Computed values

At the r2SCAN meta-GGA level, Ga₂BAs₂Sb (Imm2) shows a lowest q = 0 optical phonon frequency ν_opt (minus sign if imaginary) of 84.50 1/cm, a lattice thermal conductivity at 300 K, averaged over x, y and z of 35.67 W m-1 K-1 and a Tr(κ_L)/3 at 300 K with zero isotopic mass variance of 36.84 W m-1 K-1.
At the r²SCAN+rVV10 level, CoSc7Br12 (R-3) shows a crystallographic density D_x of 4.23 g/cm³, a decomposition energy (negative if stable) of -12 meV per atom and a cohesive energy of the solid of 4.30 eV/atom.
At the r²SCAN + SOC level, electrons in HgSO₄ (Pmn2₁) shows a max. power factor/τ (T = 300 K) of 2.6 ×10¹⁰ W/(m K² s), a max. power factor/τ (T = 600 K) of 7.2 ×10¹⁰ W/(m K² s) and a max. power factor/τ (T = 900 K) of 13 ×10¹⁰ W/(m K² s).
At the r2SCAN meta-GGA level, DyCu₂InO₄ (P3̄m1) shows an electron density-of-states effective mass of 0.58 m₀, a conduction-band effective DOS at 300 K of 1.1e+19 cm^-3, an energy separation between the two lowest conduction bands of 2.39 eV, an effective mass (holes) of 3.2 m₀, a hole DOS mass m_dh of 11 m₀ and a N_v at 300 K of 9.1e+20 cm^-3.